Simulation summary

[r2SCAN+rVV10 shifted to the HSE06 gap] CsNbOCl4 in C2, No. 5: optical absorption edge at 1 μm⁻¹ (direct transitions only) = 3.85 eV, theoretical absorption onset energy minus bandgap = 0.13 eV, optical absorption edge at 10 μm⁻¹ (direct transitions only) = 3.90 eV, α_dir(589 nm) = 0.00 per μm, ideal solar cell efficiency for a 0.5 μm thick absorber with direct absorption only = 0.2 %
[r2SCAN shifted to the HSE06 gap] LiTaO3 in Pnma, No. 62: optical absorption edge at 1 μm⁻¹ (direct transitions only) = 4.85 eV, theoretical absorption onset energy minus bandgap = 0.08 eV, optical absorption edge at 10 μm⁻¹ (direct transitions only) = 4.98 eV, α_dir(589 nm) = 0.00 per μm, ideal solar cell efficiency for a 0.5 μm thick absorber with direct absorption only = 0.0 %
[r2SCAN shifted to the HSE06 gap] NaAu(IO3)4 in P21/c: optical absorption edge at 1 μm⁻¹ (direct transitions only) = 3.67 eV, theoretical absorption onset energy minus bandgap = 0.08 eV, optical absorption edge at 10 μm⁻¹ (direct transitions only) = 4.04 eV, α_dir(589 nm) = 0.00 per μm, ideal solar cell efficiency for a 0.5 μm thick absorber with direct absorption only = 0.6 %
[r2SCAN shifted to the HSE06 gap] K3ReClF6 in P4/mbm, No. 127: optical absorption edge at 1 μm⁻¹ (direct transitions only) = 6.09 eV, theoretical absorption onset energy minus bandgap = 1.97 eV, optical absorption edge at 10 μm⁻¹ (direct transitions only) = 7.92 eV, α_dir(589 nm) = 0.00 per μm, ideal solar cell efficiency for a 0.5 μm thick absorber with direct absorption only = 0.0 %
[r2SCAN+rVV10 shifted to the HSE06 gap] NaTl5Cl6 in C2/m, No. 12: optical absorption edge at 1 μm⁻¹ (direct transitions only) = 3.39 eV, theoretical absorption onset energy minus bandgap = 0.07 eV, optical absorption edge at 10 μm⁻¹ (direct transitions only) = 4.08 eV, α_dir(589 nm) = 0.00 per μm, ideal solar cell efficiency for a 0.5 μm thick absorber with direct absorption only = 1.7 %
[r2SCAN+rVV10 shifted to the HSE06 gap] Li2CaNpCl8 in P-1, No. 2: optical absorption edge at 1 μm⁻¹ (direct transitions only) = 3.79 eV, theoretical absorption onset energy minus bandgap = 0.28 eV, optical absorption edge at 10 μm⁻¹ (direct transitions only) = 5.58 eV, α_dir(589 nm) = 0.00 per μm, ideal solar cell efficiency for a 0.5 μm thick absorber with direct absorption only = 0.3 %
[r2SCAN+rVV10 shifted to the HSE06 gap] C22H28Br2N4O2PdS2 in P-1: optical absorption edge at 1 μm⁻¹ (direct transitions only) = 3.60 eV, theoretical absorption onset energy minus bandgap = 0.42 eV, optical absorption edge at 10 μm⁻¹ (direct transitions only) = 3.70 eV, α_dir(589 nm) = 0.00 per μm, ideal solar cell efficiency for a 0.5 μm thick absorber with direct absorption only = 1.1 %
[r2SCAN shifted to the HSE06 gap] YAgW2O8 in P2/c: optical absorption edge at 1 μm⁻¹ (direct transitions only) = 3.55 eV, theoretical absorption onset energy minus bandgap = 0.26 eV, optical absorption edge at 10 μm⁻¹ (direct transitions only) = 3.78 eV, α_dir(589 nm) = 0.00 per μm, ideal solar cell efficiency for a 0.5 μm thick absorber with direct absorption only = 1.0 %